Computed values

- Ca2Ag2Zn15 (R-3m): r2SCAN meta-GGA formation energy from the elements -0.21 eV per atom
- NiCs2AtO6 (C2/m): r2SCAN+U formation energy from the elements -0.95 eV per atom
- AlYN2 (C2/m): PET-OMAD-S (machine-learned potential) formation energy from the elements -1.35 eV per atom
- K2MgSnS4 (I-42m): MACE-MPA-0 (machine-learned potential) formation energy from the elements -1.03 eV per atom
- PbSr3Se4 (Pmmm): DFT (PBEsol) formation energy from the elements -1.69 eV per atom
- ordered CaGa1.5Al0.5 (Cm): r2SCAN meta-GGA formation energy from the elements -0.52 eV per atom
- Er2CdS4 (Fd-3m): HSE06+D3 formation energy from the elements -1.93 eV per atom
- Cd3BeS4 (I-42m): AM05 (remark: doubtful: it includes the strain energy of another functional's geometry) formation energy from the elements -0.66 eV per atom
- RbNa2Au3BiSb (R3m): DFT-LDA formation energy from the elements -0.32 eV per atom
- HgFr2Te2 (C2/m): r2SCAN+rVV10 formation energy from the elements -0.85 eV per atom
- InCdTeI (R3m): r2SCAN+rVV10 formation energy from the elements -0.43 eV per atom
- Pb3O2(TeO3) (Cmc21): r2SCAN+rVV10 formation energy from the elements -1.27 eV per atom
- C16H8O3 (P-1): r2SCAN+rVV10 formation energy from the elements -0.09 eV per atom
- Ta2GaC MAX phase (P63/mmc), no spin: r2SCAN meta-GGA formation energy from the elements -0.57 eV per atom
- tetragonal zircon VBiO4: optB86b-vdW formation energy from the elements -2.11 eV per atom
- Ni6MnAs (P4/mmm): r2SCAN meta-GGA formation energy from the elements -0.17 eV per atom